| Formula | Space group | Case | Functional | Remark | Result | measured |
|---|---|---|---|---|---|---|
| KCNS | - | (010) film, about 13 Å thick, with Te for the outermost S | DFT-PBEsol | - | electron affinity χ 2.0 eV | - |
| HfSSe | - | free-standing 2D crystal | DFT-r2SCAN | doubtful | electron affinity χ 4.9 eV | - |
| TlDyTe2(10-14) surface | R-3m, #166 | top layer Te, then TlDy, from the bulk band edges | DFT-HSE06 | 4f levels left out | surface electron affinity χ 3.1 eV | - |
| Ca3MgSi2O8 (tricalcium magnesium disilicate) | P21/c, #14 | (100)-oriented surface, top layer O (out of CaO2), then CaO (out of CaO2) and Si, from the bulk band edges | DFT-HSE06 | - | surface electron affinity χ 1.6 eV | - |
| SrNb8O14(110) surface | Pbam, #55 | top layer Sr2O2, then Nb, from the bulk band edges | DFT-r2SCAN | - | surface electron affinity χ 3.0 eV | - |
| Ba2ZnO3(010) surface | C2/c, #15 | top layer a half-occupied layer of Zn4O2, then Ba2O3, from the bulk band edges | DFT-r2SCAN | - | surface electron affinity χ 0.8 eV | - |
| AlTiW2O8(010) surface | P-1, #2 | top layer 2 O, then AlTiO2, from the bulk band edges | r2SCAN+U | - | surface electron affinity χ 3.3 eV | - |
| Ba2Sc2O5(10-1) surface | C2/c, #15 | top layer Ba, then 2 O, from the bulk band edges | DFT-r2SCAN | - | surface electron affinity χ -0.2 eV | - |
| Ba5Se4S(010) surface | Immm, #71 | top layer Ba5Se4S, then Ba5Se4S, from the bulk band edges | DFT-HSE06 | - | surface electron affinity χ 2.0 eV | - |
| BaPbSi2O6(130) surface | Cmcm, #63 | top layer 2 O (out of Si2O2), then O, 2 Si (out of Si2O2) and Pb, from the bulk band edges | DFT-r2SCAN | - | surface electron affinity χ 2.0 eV | - |
| AlBP2 | Pmn21 | (100) surface, 12.1 Å film | DFT-PBEsol | - | surface electron affinity χ 4.0 eV | - |
| In3Ga2P2As3(010) surface | Cm, #8 | 6.2 Å film | DFT (LDA) | - | surface electron affinity χ 4.8 eV | - |
| TiGeO4 | Cmmm | (010) surface, ending in O over TiGeO2, from the bulk band edges | DFT-r2SCAN | - | surface electron affinity χ 6.5 eV | - |
| BeCd3S4(100) surface | I-42m, #121 | 14.0 Å film | HSEsol | - | surface electron affinity χ 5.2 eV | - |
| In3AlN3P(11-20) surface | P3m1, #156 | 5.3 Å film | vdW-DF2 | - | surface electron affinity χ 4.7 eV | - |
| Mg2HgCdS4(110) surface | I-42m, #121 | top layer Mg2S2, then HgCdS2, from the bulk band edges | DFT-r2SCAN | - | surface electron affinity χ 4.2 eV | - |
| LaAgOS | P4/nmm | (102) surface, ending in AgO over S, from the bulk band edges | DFT-r2SCAN | - | surface electron affinity χ 3.0 eV | - |
| Ba5Ru2O9(O2) | C2/c, #15 | (010)-oriented surface, top layer Ba (out of Ba3Ru2), then O, 4 O, Ba2Ru2 (out of Ba3Ru2) and 2 O, from the bulk band edges | DFT-r2SCAN | - | surface electron affinity χ 1.9 eV | - |
| SrCaSeS(10-17) surface | R3m, #160 | top layer a half-occupied layer of Se, then Sr, from the bulk band edges | r2SCAN+rVV10 | - | surface electron affinity χ 2.8 eV | - |
| cubic spinel zinc gallate(111) surface | - | top layer a half-occupied layer of Ga, then Zn, from the bulk band edges | DFT-HSE06 | - | surface electron affinity χ 1.6 eV | - |
| BaPdTe(10-12) surface | P63/mmc, #194 | top layer PdTe, then 2 Ba, from the bulk band edges | DFT-HSE06 | - | surface electron affinity χ 2.4 eV | - |
| YCuS2(100) surface | Pnma, #62 | top layer S, then Y, from the bulk band edges | DFT-HSE06 | - | surface electron affinity χ 3.6 eV | - |
| Sr2NiO3Cl | - | (100) thin film, about 8 Å thick, with Mn for the outermost Ni | DFT-r2SCAN | - | electron affinity χ 4.0 eV | - |
| Y2V2O7(010) surface | P-1, #2 | top layer O, then YO, from the bulk band edges | DFT-HSE06 | - | surface electron affinity χ 2.8 eV | - |
| orthorhombic-I ZrO2 | Pbca | (010) surface, 5.0 Å film | DFT-r2SCAN | - | surface electron affinity χ 3.3 eV | ZrO2 (phase not stated): surface electron affinity 2.4 eV |
| rhombohedral lanthanum cobalt manganite(11-20) surface | - | top layer O, then O and O, from the bulk band edges | DFT-HSE06 | - | surface electron affinity χ 3.8 eV | - |
| YTaN2O(110) surface | Pnma, #62 | 9.2 Å film | r2SCAN+rVV10 | - | surface electron affinity χ 3.4 eV | - |
| Ca2YSbO6(11-20) surface | R-3, #148 | top layer O, then O and O, from the bulk band edges | DFT-r2SCAN | - | surface electron affinity χ 1.5 eV | - |
| BiSbSeTe2 | - | free-standing 2D crystal | HSE06@PBE | doubtful | electron affinity χ 4.5 eV | - |
| SnAt2 | - | sheet, two layers, turned 180°, At over At | DFT-r2SCAN | - | electron affinity χ 3.8 eV | - |
| α-SrSiO3 | C2/c | (11-1) surface, ending in half a plane of O over SiO, half a plane of O and Sr, from the bulk band edges | DFT-HSE06 | - | surface electron affinity χ 1.5 eV | - |
| hardystonite (Ca2ZnSi2O7) | - | (110)-oriented surface, top layer SiO, then 2 O, from the bulk band edges | DFT-r2SCAN | - | surface electron affinity χ 1.9 eV | - |